formula  space group  system  functional  polarization contrast in reflectance at 555 nm [points]
K2MgSb  P4/nmm, #129  wavelength: 555, thickness: 200  GGA-PBEsol  11